DFT results

## rock-salt EuS
revPBE results
Eu spin magnetic moment m_s: 6.76 μ_B